First-principles data

Pu3K2O6 in C2/m
functional: r2SCAN
net spin moment with SOC: 13.55 μB per formula unit

Co4Zr3Hf3 in Amm2
functional: r2SCAN
net spin moment with SOC: 0.32 μB per formula unit